r2SCAN with spin–orbit coupling run on cotunnite HfO2 [Pnma], holes finished: highest power factor over relaxation time (300 K) = 24 ×10¹⁰ W/(m K² s), highest power factor over relaxation time (600 K) = 55 ×10¹⁰ W/(m K² s), highest power factor over relaxation time (900 K) = 73 ×10¹⁰ W/(m K² s)